DFT results

compound; space group; case; functional; remark; energy per atom referenced to the R-3m-ordered phase with 67% unlike pairs [meV atom⁻¹]
NaBe2Zn2P3; R-3m; R-3m order with 100% unlike pairs; LDA; doubtful: it includes the strain energy of another functional's geometry; -16.77